Simulation summary

At the r2SCAN meta-GGA level, tetragonal AgPd$_{2}$Bi (space group P4/mmm) shows a unit cell volume of 73.70 Å³, a number of atoms in the cell of 4 and a volume per atom of 18.43 Å³.
According to PET-OMat-S (machine-learned potential), tetragonal ordered PbHf$_{0.5}$Ti$_{0.5}$O$_{3}$ (space group P4/mmm) has a unit cell volume (10 atoms) of 134.6 Å³.
At the AM05 level, monoclinic Ba$_{3}$Cd$_{2}$Sb$_{4}$ (space group C2/m) shows a unit cell volume of 617.6 Å³ and a number of formula units Z of 2.
According to MACE-MPA-0+D3(BJ) (machine-learned potential), tetragonal In$_{3}$Al$_{2}$N$_{5}$ (space group I$\bar{4}$m2) has a unit cell volume of 266.7 Å³ and a number of formula units Z of 2.
According to PBE+D3(BJ), SiS2-type BeBr$_{2}$ has a unit cell volume of 317.3 Å³ and a number of atoms in the cell of 12.
According to PET-OMAD-S (machine-learned potential), rhombohedral Zr$_{5}$Al$_{2}$C$_{3}$ (space group R$\bar{3}$m) has a unit cell volume (hexagonal axes, Z = 3) of 484.1 Å³.
At the DFT (PBEsol) level, tetragonal CoPb$_{2}$ (space group I4/mcm) shows a unit cell volume of 241.7 Å³ and a number of atoms in the cell of 12.
At the DFT (PBEsol) level, orthorhombic Ta$_{2}$TiCN$_{2}$ (space group Ama2) shows a unit cell volume (24 atoms) of 266.4 Å³ and a volume per atom of 11.10 Å³.